Simulation summary

[r2SCAN] zinc-blende GaAs (space group F-43m), Cu on Ga's site next to a vacancy of As (remark: the host may rearrange around Cu_Ga–v_As(-3)): (−/3−) CTL above the VBM = 1.05 eV
[r²SCAN with HSE06 band edges] yttrium oxide fluoride (YOF) (space group No. 14), H(i): (+/−) CTL above the VBM = 3.77 eV, (+/−) CTL below the CBM = 2.89 eV
[HSE06] monoclinic gallia, (Al(Ga)–Be(Ga)) defect complex: (+/0) CTL above the VBM = 0.57 eV, (+/0) CTL below the CBM = 3.61 eV, (0/−) CTL above the VBM = 1.21 eV, (0/−) CTL below the CBM = 2.97 eV
[r²SCAN with HSE06 band edges] orthorhombic inverse perovskite Ca3SiO (space group No. 62), Cl(O) (remark: further charges may be stable): (+/0) CTL above the VBM = 0.61 eV, (+/0) CTL below the CBM = 0.00 eV
[r²SCAN with HSE06 band edges] Bi2Si3O9 (space group P63/m), interstitial O (remark: further charges may be stable): (−/2−) CTL above the VBM = 2.69 eV, (−/2−) CTL below the CBM = 2.40 eV
[HSE06] AgP15 (space group No. 2), V(Ag): (0/−) CTL above the VBM = 0.37 eV, (0/−) CTL below the CBM = 1.28 eV
[HSE06] Tl3Cu3Ta2S8 (space group No. 5), S(i): (0/2−) CTL above the VBM = 2.30 eV, (0/2−) CTL below the CBM = 0.32 eV
[r²SCAN+rVV10 with HSE06 band edges] rubidium chloroplatinate (Rb2PtCl6) (space group No. 225), S(Cl): (+/0) CTL above the VBM = 1.03 eV, (+/0) CTL below the CBM = 2.12 eV, (0/−) CTL above the VBM = 2.89 eV, (0/−) CTL below the CBM = 0.27 eV
[HSE06] CdAlAsSe (space group No. 160), In(Cd): (+/0) CTL above the VBM = 1.99 eV, (+/0) CTL below the CBM = 0.02 eV
[r²SCAN with HSE06 band edges] AgNb3O8 (space group Ibam), interstitial Ag (remark: further charges may be stable): (3+/+) CTL above the VBM = 0.23 eV, (3+/+) CTL below the CBM = 2.80 eV
[DD-RSH-CAM] SrVO2(SeO3)F (space group No. 61), v(O), crystallographic site 8c, frac. coords. [0.13, 0.61, 0.39] (remark: further charges may be stable): (2+/+) CTL above the VBM = 3.27 eV, (2+/+) CTL below the CBM = 3.07 eV, (+/0) CTL above the VBM = 3.69 eV, (+/0) CTL below the CBM = 2.65 eV
[HSE06] Cu(C4H4N2)(SCN) (space group No. 4), V(H), on the 2a site, fractional coordinates 0.38, 0.57, 0.39: (0/−) CTL above the VBM = 1.65 eV, (0/−) CTL below the CBM = 0.85 eV
[HSE06] amorphous Ta2O5, interstitial Br, mean over sites (remark: this method failed its lab check; a learned potential made the glass): (+/0) CTL above the VBM = 2.80 eV, (+/0) CTL below the CBM = 2.08 eV, (0/−) CTL above the VBM = 1.98 eV, (0/−) CTL below the CBM = 2.90 eV, (+/−) CTL above the VBM = 2.39 eV, (+/−) CTL below the CBM = 2.49 eV
[DD-RSH-CAM] aluminum orthotantalate (AlTaO4) (space group No. 12), Ta(i): (5+/4+) CTL above the VBM = 3.25 eV, (5+/4+) CTL below the CBM = 4.21 eV, (4+/3+) CTL above the VBM = 3.91 eV, (4+/3+) CTL below the CBM = 3.56 eV, (3+/2+) CTL above the VBM = 5.05 eV, (3+/2+) CTL below the CBM = 2.42 eV
[DD-RSH-CAM] bixbyite indium sesquioxide, La(In), 24d site (0.28, 0, 0.25): (+/0) CTL above the VBM = 1.24 eV, (+/0) CTL below the CBM = 2.46 eV
[r²SCAN with HSE06 band edges] Hf3ZrO8 (space group No. 2), N(O), Wyck. 2i, x/a = 0.05, y/b = 0.48, z/c = 0.62 (remark: further charges may be stable): (0/−) CTL above the VBM = 1.49 eV, (0/−) CTL below the CBM = 4.02 eV